According to HSE06 hybrid DFT, ZnTlSb in Pnma has a calculated energy band gap of 0.36 eV.
At the HSE12 level, a (11-20)-oriented film of Li2TlAsI6 (about 11 Å thick (on the ordered crystal's own axes), with Cl for the outermost I) (remark: doubtful: a label or description may not fit the structure that was computed) shows a calculated minimum direct band gap of 2.680 eV.
According to HSE06 hybrid DFT, Cs2AgBr7 in I4/mmm, no. 139 has a calculated smallest direct gap of 0.50 eV, a calculated band gap with SOC of 0.35 eV and a calculated lowest direct energy gap with spin–orbit effects of 0.38 eV.
According to r2SCAN+rVV10, Na2Pb3CeSe6 in C2/m, no. 12 has a calculated energy band gap of 0.65 eV.